Calculated properties

hexagonal Mg2ZnBN3 (space group P6_3/mmc) by r²SCAN => cell volume V (Z = 2) 168.8 Å³
orthorhombic B2NP (space group Pmn2_1) by PET-OMAD-S (machine-learned potential) => conventional cell volume (8 atoms) 68.18 Å³
tetragonal VFe2Ru (space group P4mm) by r²SCAN => conventional cell volume 50.60 Å³, number of atoms in the cell 4, volume per atom 12.65 Å³
Sc4SiS2 (space group R-3m) by r²SCAN+rVV10 => volume of the unit cell (hexagonal axes) 415.4 Å³, number of atoms in the cell 21
tetragonal CoMnFeO4 (space group P4_122) by r²SCAN+U => unit cell volume 297.6 Å³, number of formula units Z 4
AgCuBi (space group I4/mmm) by LDA => unit-cell volume (Z = 4) 229.9 Å³, volume per atom 19.16 Å³
orthorhombic V2O(PO4)2 (space group Pnma) by r²SCAN+U => conventional cell volume (Z = 4) 652.6 Å³
Fe2Mo (space group P63/mmc) by PBEsol (remark: doubtful) => cell volume V 140.6 Å³, number of formula units Z 4, volume per atom 11.72 Å³
trigonal HfTaNbN3 (space group P3m1) by PET-OMAD-S (machine-learned potential) => cell volume 64.44 Å³, number of formula units Z 1, volume per atom 10.74 Å³
orthorhombic strontium carbonate (SrCO3) (space group Imm2) by PBEsol => unit-cell volume 134.6 Å³, number of atoms in the cell 10, volume per atom 13.46 Å³
hexagonal MoNi5 (space group P-62m) by r²SCAN => unit cell volume 67.05 Å³, number of formula units Z 1, volume per atom 11.17 Å³
ScPdGa (space group P-6m2) by r²SCAN => cell volume V (Z = 1) 52.10 Å³
HgPb2I2Cl2 (space group Cm) by r²SCAN => unit cell volume (Z = 2) 553.2 Å³, volume per atom 39.51 Å³
LaMnSi (space group P4/nmm) by MACE-MPA-0 (machine-learned potential) => volume of the conventional unit cell 125.9 Å³, number of atoms in the cell 6
La3YGe2I4 (space group Pm) by PBE+D3(BJ) => conventional cell volume 353.0 Å³, number of formula units Z 1
Cu3Se2 (space group Cmcm) by PET-OMat-S (machine-learned potential) => cell volume V (Z = 4) 321.1 Å³, volume per atom 16.05 Å³
monoclinic YNbPtZn (space group Pm) by CHGNet 0.3.0 (machine-learned potential) (remark: doubtful: it relaxed to a cell whose proportions differ from the given one's by over 8%) => cell volume 78.97 Å³, number of atoms in the cell 4
chalcopyrite copper gallium sulfide by r²SCAN => cell volume (Z = 4) 297.0 Å³
LuTaN2 (space group P63/mmc) by TM => cell volume 92.28 Å³, number of formula units Z 2, volume per atom 11.54 Å³
trigonal PrGeBO5 (space group P3_1) by r²SCAN => volume of the unit cell 861.8 Å³, number of atoms in the cell 72
orthorhombic Ba3SSe2 (space group Immm) by r²SCAN => volume of the unit cell 426.1 Å³, number of atoms in the cell 12
orthorhombic HfZrTi6N8 (space group Amm2) by SevenNet-0 (machine-learned potential) => cell volume V (32 atoms) 329.0 Å³
Mg2AgInSe4 (space group I-42m) by PET-OMAD-S (machine-learned potential) => cell volume (Z = 2) 427.0 Å³
Fe3Ni6GeSi2 (space group P-3m1) by PBEsol => cell volume (12 atoms) 132.4 Å³